Simulation summary

[PBEsol] Ga16Pd3Y4 (P4/mmm): volume of the conventional unit cell = 410.6 Å³, number of atoms in the cell = 23
[SevenNet-0+D3(BJ) (machine-learned potential)] WSSe (P-6m2): volume of the conventional unit cell = 112.7 Å³, number of atoms in the cell = 6, volume per atom = 18.78 Å³